{"compound": "monoclinic Rb2 S5 Si2", "space_group": "C2/c", "method": "r2SCAN+rVV10", "volume of the unit cell (Z = 8) [Å³]": 1966, "volume per atom [Å³]": 27.30}
{"compound": "rhombohedral La4 O12 Ti3", "space_group": "R-3", "method": "MACE-MPA-0 (machine-learned potential)", "cell volume V (hexagonal axes, 57 atoms) [Å³]": 714.2}
{"compound": "monoclinic Co6 Ir1 Rh3 Ru4", "space_group": "Pm", "method": "PBEsol", "cell volume V (Z = 1) [Å³]": 173.9}
{"compound": "rhombohedral Mg1 S3 Te2 Zn4", "space_group": "R3m", "method": "MACE-MPA-0 (machine-learned potential)", "unit-cell volume (hexagonal axes) [Å³]": 738.2, "number of formula units Z": 3}
{"compound": "tetragonal Ce1 Se2 Th1", "space_group": "I4_1/amd", "method": "r2SCAN+rVV10", "unit-cell volume [Å³]": 421.4, "number of atoms in the cell": 16}
{"compound": "orthorhombic O8 Si1 Sn3", "space_group": "Cmmm", "method": "rigid-ion Morse (force field)", "unit cell volume [Å³]": 263.7, "number of atoms in the cell": 24}
{"compound": "orthorhombic Al1 Sc2 Se1", "space_group": "Cmcm", "method": "r²SCAN", "cell volume V [Å³]": 331.0, "number of atoms in the cell": 16}
{"compound": "tetragonal K2 Mg1 Pb1 Te4", "space_group": "I-42m", "method": "PET-OMAD-S (machine-learned potential)", "volume of the conventional unit cell (Z = 2) [Å³]": 532.6}
{"compound": "tetragonal Mn1 Ni6 Zr1", "space_group": "P4/mmm", "method": "MACE-MPA-0 (machine-learned potential)", "unit cell volume (Z = 1) [Å³]": 99.43}
{"compound": "Cd16Be7SnO24", "space_group": "Pm", "method": "r2SCANh", "unit cell volume [Å³]": 601.4, "number of atoms in the cell": 48, "volume per atom [Å³]": 12.53}
{"compound": "cubic Be17 Ca12 O29", "space_group": "F-43m", "method": "r²SCAN", "conventional cell volume (Z = 4) [Å³]": 2726}
{"compound": "Ga3AlP3As", "space_group": "Cm", "method": "PET-OMat-S+D3(BJ) (machine-learned potential)", "volume of the conventional unit cell [Å³]": 333.1, "number of atoms in the cell": 16, "volume per atom [Å³]": 20.82}
{"compound": "rhombohedral F6 In1 Sb1", "space_group": "R-3", "method": "r²SCAN", "cell volume (hexagonal axes, Z = 3) [Å³]": 383.6}
{"compound": "hexagonal Mg1 Ni2 Sb1", "space_group": "P6_3/mmc", "method": "r²SCAN", "volume of the conventional unit cell [Å³]": 122.7, "number of atoms in the cell": 8}
{"compound": "tetragonal Mo1 Si4 V1", "space_group": "P4/mmm", "method": "r²SCAN", "unit cell volume (6 atoms) [Å³]": 77.76}
{"compound": "fergusonite YNbO4", "space_group": "C2/c", "method": "HSE06", "unit cell volume [Å³]": 292.9, "number of atoms in the cell": 24}
{"compound": "monoclinic As1 O1 Ta1", "space_group": "P2_1/c", "method": "r²SCAN", "volume of the conventional unit cell (12 atoms) [Å³]": 186.1}
{"compound": "Y3Pt3InSb2", "space_group": "Imm2", "method": "r²SCAN", "volume of the unit cell [Å³]": 434.0, "number of formula units Z": 2, "volume per atom [Å³]": 24.11}
{"compound": "rhombohedral Cu1 S1 Te1 Y1", "space_group": "R-3m", "method": "BEEF-vdW", "unit cell volume (hexagonal axes) [Å³]": 584.8, "number of formula units Z": 6}
{"compound": "trigonal Ga1 Ge1 Mg1 Ni2", "space_group": "P3m1", "method": "r²SCAN", "unit cell volume (Z = 1) [Å³]": 71.40}
{"compound": "rhombohedral Bi1 In1 O2", "space_group": "R-3m", "method": "r²SCAN", "unit-cell volume (hexagonal axes) [Å³]": 201.4, "number of atoms in the cell": 12}
{"compound": "tetragonal Ce1 Cl2 Cs2 I4", "space_group": "I4/mmm", "method": "r²SCAN", "conventional cell volume (18 atoms) [Å³]": 798.7}
{"compound": "orthorhombic K2 S1", "space_group": "Pnma", "method": "PET-OMAD-S (machine-learned potential)", "volume of the conventional unit cell [Å³]": 358.2, "number of atoms in the cell": 12}
{"compound": "rhombohedral Pb3 Si4", "space_group": "R-3m", "method": "PBEsol", "unit cell volume (hexagonal axes) [Å³]": 1178, "number of atoms in the cell": 42}